Calculated properties

Calculations on CrPa2O8 (space group P-1) with r2SCAN meta-GGA yield a magnetic moment of 0.00 μB per formula unit.
Calculations on FeRh4AgGa2 (space group P4/mmm) with MGGAC yield a magnetic moment per formula unit of 4.92 μB.
Calculations on MnFe4Ni11 (space group Cm) with DFT (PBE) (remark: another spin order may be lower) yield a magnetic moment of 21.04 μB per formula unit.
Calculations on TaW8 (space group P-3m1) with r2SCAN meta-GGA yield a total spin moment of 0.00 μB/formula unit.
With r2SCAN+rVV10, we obtain for RbHS3 (space group P21) a total magnetic moment per formula unit of 0.00 μB.
Calculations on FeCo4Ni3 (space group I4/mmm) with r2SCAN meta-GGA yield a total magnetization of 12.34 μB per formula unit.
With r2SCAN+rVV10, we obtain for NaGa2Ge2 (space group Imm2) a magnetic moment per formula unit of 0.00 μB.
Calculations on ScMn2AlC (space group P4/mmm) with DFT (PBEsol) (remark: another spin order may be lower) yield a total magnetic moment per formula unit of 2.38 μB.